{"formula": "rhombohedral MnSe", "sg": "R-3m", "xc": "r2SCAN", "volume of the conventional unit cell (hexagonal axes) [Å³]": 119.6, "number of atoms in the cell": 6}